Computed values

Q: What does r²SCAN+rVV10 give for a (012)-oriented surface of Hf2Si3 (space group Pmmn)?
A: The electron work function is 4.69 eV.

Task: estimate the DFT (r2SCAN) result for a (001)-oriented surface of YbPd2Ge2 (space group I4/mmm) (terminated by Ge over 2 Pd).
Answer: electron work function 4.46 eV

Q: What does v2-sregTM give for a (110)-oriented film of Fe5CoNi4 (~8 Å thick ({310} of the parent tetragonal lattice), outermost Fe replaced by Pd)?
A: The electron work function is 4.43 eV.

Q: What does DFT (r2SCAN) give for the (110) surface of Sr3Tl5 (space group Cmcm) (ending in half a plane of Tl over Tl)?
A: The electron work function is 3.34 eV.

Task: estimate the DFT (r2SCAN) result for the (011) surface of orthorhombic Cu2GeSe3 (space group Imm2) (ending in half a plane of Cu over Se and Cu).
Answer: electron work function 4.45 eV

Task: estimate the DFT (r2SCAN) result for a (101)-oriented surface of Co3Ni2Al5 (space group P4/mmm) (11.1-Å-thick slab).
Answer: electron work function 4.19 eV

Task: estimate the DFT (r2SCAN) result for the (001) surface of W5Ge3 (space group I4/mcm).
Answer: electron work function 4.51 eV

Q: What does DFT (r2SCAN) give for the (001) surface of RbFe3Te3 (space group P21/m)?
A: The electron work function is 3.50 eV.

Q: What does DFT (r2SCAN) give for a (001)-oriented surface of Ti8C2N3 (space group C2/m) (terminated by N over 4 Ti)?
A: The electron work function is 4.80 eV.

Task: estimate the DFT (r2SCAN) result for a (101)-oriented surface of Zr4Co4Ge7 (space group I4/mmm) (terminated by a half-occupied layer of Zr2Ge2 over 2 Co).
Answer: electron work function 4.02 eV

Q: What does DFT (r2SCAN) give for a (001)-oriented surface of Li2Cu4AuAsCl (space group P4/nmm)?
A: The electron work function is 3.87 eV.

Task: estimate the DFT (r2SCAN) result for a (331)-oriented surface of L21 Rh2MnGe.
Answer: electron work function 4.37 eV

Q: What does DFT (r2SCAN) give for a (111)-oriented surface of PaPt5 (space group F-43m) (terminated by 3 Pt over Pa)?
A: The electron work function is 5.30 eV.

Task: estimate the DFT (r2SCAN) result for a (10-10)-oriented surface of KAu5 (space group P6/mmm).
Answer: electron work function 3.19 eV

Task: estimate the vdW-DF2 result for the (100) surface of BaIrPdIn2 (space group P4/nmm) (7.0 Å film).
Answer: electron work function 3.98 eV

Task: estimate the r²SCAN+rVV10 result for a (21-31)-oriented surface of SrPd5 (space group P6/mmm).
Answer: electron work function 4.24 eV

Task: estimate the r²SCAN+rVV10 result for the (110) surface of Ca5P3 (space group Cmcm).
Answer: electron work function 2.13 eV

Task: estimate the hybrid DFT (HSE06) result for a (101) film of Ti4SiBi2 (about 9 Å thick (on the ordered crystal's own axes), with Hf for the outermost Ti).
Answer: electron work function 3.58 eV

Q: What does DFT (r2SCAN) give for the (001) surface of CoIn2 (space group P-1) (ending in In over CoIn2)?
A: The electron work function is 3.98 eV.

Task: estimate the DFT (r2SCAN) result for a (100)-oriented surface of PuSi (space group Pnma) (terminated by Pu over Si).
Answer: electron work function 2.28 eV

Q: What does DFT (r2SCAN) give for a (301)-oriented surface of Zr2ZnGa2 (space group P4/mbm)?
A: The electron work function is 3.95 eV.

Q: What does DFT (r2SCAN) give for a (111)-oriented surface of Fe2AlO4 spinel (space group Fd-3m) (terminated by Fe over Al)?
A: The electron work function is 3.02 eV.

Q: What does DFT (r2SCAN) give for a (112)-oriented surface of Ti2Ru4SnGe (space group P4/mmm)?
A: The electron work function is 4.37 eV.

Task: estimate the DFT (r2SCAN) result for a (001)-oriented surface of HoPt (space group Pnma).
Answer: electron work function 3.27 eV